Simulation summary

## Rh2VMn in P4/mmm, 2/2 superlattice
HSE06 results
remark: not the ground state
average DOS within approximately ±0.4 eV of the Fermi level: 0.657 states/eV per atom
spin polarisation near the Fermi level: 9.46 %
maximum local spin moment: 4.079 μ_B

## PaScK2Se4 in P2/m
r2SCAN+rVV10 results
occupation n_3p per K atom: 6.0
K 3p-band center vs. EF (occupied states): -15.35 eV
occupation n_3d per Sc atom: 1.7
occupation n_6d per Pa atom: 2.6
occupation n_5f per Pa atom: 1.8
Pa 5f-band center vs. EF (occupied states): -1.19 eV

## Ta3SiN in Cmcm
r2SCAN results
volume per atom: 13.9 Å³/atom

## PdNi2Sc4 in R-3m
r2SCAN results
modulus of rigidity: 36.5 GPa
E: 96.9 GPa
Poisson's ratio: 0.33
crystallographic density Dx: 5.30 g/cm^3
B: 93.4 GPa
AU: 1.0

## Pd2AuAgSn4 in P-3m1, +0.5% uniaxial strain along [0001]
r2SCAN results
cell length a: 4.175 Å
lattice parameter c: 11.37 Å
crystallographic density Dx: 9.602 g/cm^3
average nearest-neighbor distance ⟨dNN⟩: 2.765 Å
minimum first-shell distance around Sn: 2.730 Å
first-shell Sn bond distance (max.): 2.870 Å

## InZnPt6 in P4/mmm
r2SCAN results
position of the reflectivity dip: 700 nm
reflectivity at the dip: 57 %

## VY2B6 in P6/mmm
r2SCAN results
EFG Vzz (B): -1.04 ×10²¹ V/m²
EFG asymmetry parameter η at the B site: 0.18
B quadrupolar coupling constant CQ (absolute value): 1.02 MHz
highest zero-field quadrupole resonance frequency of the B nuclei: 0.512 MHz

## K2Pd(SO4)2 in P-1
r2SCAN results
minimum sulfur–oxygen bond distance d_min: 1.45 Å
minimum palladium–oxygen bond distance d_min: 2.02 Å
minimum potassium–oxygen bond distance d_min: 2.69 Å

## rock-salt erbium antimonide
HSE06 results
Seebeck coefficient at zero doping and T = 300 K: -5 μV K⁻¹
Seebeck coefficient at zero doping and T = 600 K: -9 μV K⁻¹
Seebeck coefficient at zero doping and T = 900 K: -13 μV K⁻¹

## ZrGeO4 in I41/amd, (100) surface, ending in O over ZrGeO2, from the bulk band edges
HSE06 results
valence band maximum below the vacuum level: 8.95 eV

## delta-Pd2Al3 in P-3m1, Pb substituting for Al (11-fold site), 1 in 27
r2SCAN results
substitution energy: 1.70 eV

## NbCu3Se2S2 in Cmm2, H at an interstitial site, growth conditions giving the lowest defect formation energy
r2SCAN with HSE06 band edges results
formation energy (EF = Eg/2): 2.07 eV